First-principles data

CaSiO3 (Cmcm) by a learned potential, harmonic, at constant volume, on a structure that the potential relaxed and DFT didn't -> harmonic phonon heat capacity at 298 K calculated with a machine-learned potential 85.0 J/(mol K); vs measured: CaSiO3 (wollastonite, P-1): heat capacity 86.5 J/(mol K) (292 to 324 K, mean over 19-51 C, natural mineral)
KLiCdO$_{2}$ (potassium lithium cadmium oxide) (Pnma) by a learned potential, harmonic, at constant volume, on a structure that the potential relaxed and DFT didn't -> harmonic phonon heat capacity at 298 K calculated with a machine-learned potential 106.0 J/(mol K)
Nb-Mo-Be-Sn compound Nb$_{3}$Mo$_{3}$BeSn$_{2}$ (P-62m), element: Sn by a learned potential, harmonic, at constant volume, on a structure that the potential relaxed and DFT didn't -> harmonic phonon heat capacity at 298 K calculated with a machine-learned potential 200.7 J/(mol K)
RbInSe$_{2}$ (rubidium indium selenide) (I4/mcm) by a learned potential, harmonic, at constant volume, on a structure that the potential relaxed and DFT didn't -> harmonic phonon heat capacity at 298 K calculated with a machine-learned potential 96.4 J/(mol K)
MgRhGe (magnesium rhodium germanide) (Pnma), element: Ge by a learned potential, harmonic, at constant volume, on a structure that the potential relaxed and DFT didn't -> harmonic phonon heat capacity at 298 K calculated with a machine-learned potential 69.6 J/(mol K)
KSiB$_{5}$ (Pnma) by a learned potential, harmonic, at constant volume, on a structure that the potential relaxed and DFT didn't -> harmonic phonon heat capacity at 298 K calculated with a machine-learned potential 105.0 J/(mol K)
Co$_{7}$Mo$_{9}$N$_{16}$ (cobalt molybdenum nitride) (P-3m1) by a learned potential, harmonic, at constant volume, on a structure that the potential relaxed and DFT didn't -> harmonic phonon heat capacity at 298 K calculated with a machine-learned potential 582 J/(mol K)
LiH3SeO5 (P1) by a learned potential, harmonic, at constant volume, on a structure that the potential relaxed and DFT didn't -> harmonic phonon heat capacity at 298 K calculated with a machine-learned potential 138 J/(mol K)
TiNb$_{2}$Ge$_{2}$ (titanium niobium germanide) (Pmc2$_{1}$), element: Ge by a learned potential, harmonic, at constant volume, on a structure that the potential relaxed and DFT didn't -> harmonic phonon heat capacity at 298 K calculated with a machine-learned potential 114.5 J/(mol K)
Ni-Ga compound NiGa (P6/mmm) by a learned potential, harmonic, at constant volume, on a structure that the potential relaxed and DFT didn't -> harmonic phonon heat capacity at 298 K calculated with a machine-learned potential 46.4 J/(mol K)
PbMn$_{2}$O$_{3}$(CO$_{3}$) (P1) by a learned potential, harmonic, at constant volume, on a structure that the potential relaxed and DFT didn't -> harmonic phonon heat capacity at 298 K calculated with a machine-learned potential 177 J/(mol K)
ZrOsH$_{6}$ (zirconium osmium hydride) (R-3m), element: H by a learned potential, harmonic, at constant volume, on a structure that the potential relaxed and DFT didn't -> harmonic phonon heat capacity at 298 K calculated with a machine-learned potential 88.8 J/(mol K)
Lu$_{2}$SnTe$_{4}$ (lutetium tin telluride) (Pnma) by PET-MAD, harmonic, at constant volume, on a structure that the potential relaxed and DFT didn't -> harmonic phonon heat capacity at 298 K calculated with a machine-learned potential 171.5 J/(mol K)
Sn$_{2}$SbSe$_{2}$I$_{3}$ (Cmc2$_{1}$) by a learned potential, harmonic, at constant volume, on a structure that the potential relaxed and DFT didn't -> harmonic phonon heat capacity at 298 K calculated with a machine-learned potential 195.2 J/(mol K)
CsOH·2H$_{2}$O (P4mm) by a learned potential, harmonic, at constant volume, on a structure that the potential relaxed and DFT didn't -> harmonic phonon heat capacity at 298 K calculated with a machine-learned potential 118.8 J/(mol K)
Li$_{2}$TiWO$_{6}$ (lithium titanium tungsten oxide) (R3) by a learned potential, harmonic, at constant volume, on a structure that the potential relaxed and DFT didn't -> harmonic phonon heat capacity at 298 K calculated with a machine-learned potential 183 J/(mol K)
Mo-Tc-Ag-Zn compound Mo$_{2}$Tc$_{3}$Ag$_{3}$Zn$_{4}$ (P4/mmm) by a learned potential, harmonic, at constant volume, on a structure that the potential relaxed and DFT didn't -> harmonic phonon heat capacity at 298 K calculated with a machine-learned potential 284 J/(mol K)
LiCa3SbO6 (R-3c), element: Sb by a learned potential, harmonic, at constant volume, on a structure that the potential relaxed and DFT didn't -> harmonic phonon heat capacity at 298 K calculated with a machine-learned potential 217 J/(mol K)
TiReOsSb (P4/nmm), element: Sb by a learned potential, harmonic, at constant volume, on a structure that the potential relaxed and DFT didn't -> harmonic phonon heat capacity at 298 K calculated with a machine-learned potential 93.2 J/(mol K)
ScBSe$_{3}$ (R-3c), element: B by a learned potential, harmonic, at constant volume, on a structure that the potential relaxed and DFT didn't -> harmonic phonon heat capacity at 298 K calculated with a machine-learned potential 107.0 J/(mol K)
Rb3CuC4 (R-3m) by a learned potential, harmonic, at constant volume, on a structure that the potential relaxed and DFT didn't -> harmonic phonon heat capacity at 298 K calculated with a machine-learned potential 168.0 J/(mol K)
BaPbCl4 (Pmc21) by a learned potential, harmonic, at constant volume, on a structure that the potential relaxed and DFT didn't -> harmonic phonon heat capacity at 298 K calculated with a machine-learned potential 144.6 J/(mol K)
BiRhO3 (Pnma) by a learned potential, harmonic, at constant volume, on a structure that the potential relaxed and DFT didn't -> harmonic phonon heat capacity at 298 K calculated with a machine-learned potential 99.5 J/(mol K)
Cd$_{3}$SnAs$_{2}$Te$_{2}$ (Pmc2$_{1}$) by a learned potential, harmonic, at constant volume, on a structure that the potential relaxed and DFT didn't -> harmonic phonon heat capacity at 298 K calculated with a machine-learned potential 192.0 J/(mol K)
Ba-Au-Pb compound BaAuPb$_{3}$ (I4mm), element: Ba by a learned potential, harmonic, at constant volume, on a structure that the potential relaxed and DFT didn't -> harmonic phonon heat capacity at 298 K calculated with a machine-learned potential 123.5 J/(mol K)
NaBaTeF (P4/nmm), element: Na by a learned potential, harmonic, at constant volume, on a structure that the potential relaxed and DFT didn't -> harmonic phonon heat capacity at 298 K calculated with a machine-learned potential 95.2 J/(mol K)
LiAgBr$_{2}$ (lithium silver bromide) (P-4m2) by a learned potential, harmonic, at constant volume, on a structure that the potential relaxed and DFT didn't -> harmonic phonon heat capacity at 298 K calculated with a machine-learned potential 94.0 J/(mol K)
ReAlGe (rhenium aluminum germanide) (I4mm), element: Ge by a learned potential, harmonic, at constant volume, on a structure that the potential relaxed and DFT didn't -> harmonic phonon heat capacity at 298 K calculated with a machine-learned potential 67.2 J/(mol K)
In$_{5}$Sb (indium antimonide) (C2/m) by a learned potential, harmonic, at constant volume, on a structure that the potential relaxed and DFT didn't -> harmonic phonon heat capacity at 298 K calculated with a machine-learned potential 147.6 J/(mol K)
LuPdZn (P-62m) by a learned potential, harmonic, at constant volume, on a structure that the potential relaxed and DFT didn't -> harmonic phonon heat capacity at 298 K calculated with a machine-learned potential 72.9 J/(mol K)
Pb$_{4}$B$_{5}$P$_{5}$O$_{24}$ (R3) by a learned potential, harmonic, at constant volume, on a structure that the potential relaxed and DFT didn't -> harmonic phonon heat capacity at 298 K calculated with a machine-learned potential 570 J/(mol K)
Ba$_{3}$SnO (barium tin oxide) (P6$_{3}$/m), element: Ba by PET-OMAD, harmonic, at constant volume, on a structure that the potential relaxed and DFT didn't -> harmonic phonon heat capacity at 298 K calculated with a machine-learned potential 121.0 J/(mol K)